DFT results

r2SCAN+U gives Cr1 O6 V2 in Pc a rigidity modulus of 76.0 GPa, an E-modulus of 199 GPa, a Poisson ratio of 0.31, a density of 4.64 g cm⁻³, a modulus of hydrostatic compression of 169 GPa and a universal anisotropy factor A_U of 1.6.

r2SCAN meta-GGA predicts that Ca2 Sn6 Zn3 in Cmcm has a rigidity modulus of 26.0 GPa, an E-modulus of 66.6 GPa, a Poisson ratio of 0.28, a density of 6.07 g cm⁻³, a modulus of hydrostatic compression of 51.0 GPa and a universal anisotropy factor A_U of 0.32.

r2SCAN meta-GGA gives Cu1 Rh1 Si2 Sr1 in I-4m2 a rigidity modulus of 52.0 GPa, an E-modulus of 132 GPa, a Poisson ratio of 0.27, a density of 5.85 g cm⁻³, a modulus of hydrostatic compression of 92.2 GPa and a universal anisotropy factor A_U of 0.55.

r2SCAN meta-GGA gives Ca1 Sc1 Se2 in R-3m a rigidity modulus of 45.7 GPa, an E-modulus of 112 GPa, a Poisson ratio of 0.23, a density of 4.43 g cm⁻³, a modulus of hydrostatic compression of 68.2 GPa and a universal anisotropy factor A_U of 0.71.